First-principles data

compound & space group & functional & result \\
\hline
α-zirconium & - & EAM (force field) & unit-cell volume (2 atoms) 46.37 Å³ \\
tetragonal Sc4SnSe3 & #139 & GGA-PBEsol & unit cell volume 334.9 Å³; number of atoms in the cell 16 \\
PbSiBi2 & R3m & GGA-PBE & volume of the conventional unit cell (hexagonal axes, 12 atoms) 452.3 Å³ \\
Er2Pt9Ga3 & C2/c & r²SCAN & cell volume V (Z = 8) 1851 Å³; volume per atom 16.53 Å³ \\
hexagonal MnOF2 & #191 & r2SCAN+U & volume of the conventional unit cell 172.0 Å³; number of atoms in the cell 12 \\
hexagonal NaMg15Hf15MoB64 & #191 & GGA-PBEsol & unit-cell volume 931.2 Å³; number of formula units Z 1 \\
tetragonal Pb2SnTiO6 & #99 & PBE+U & volume of the conventional unit cell (10 atoms) 140.1 Å³; volume per atom 14.01 Å³ \\
tetragonal ordered NaBa0.5Sr0.5Sb & #115 & r²SCAN & volume of the conventional unit cell (6 atoms) 235.5 Å³; volume per atom 39.25 Å³ \\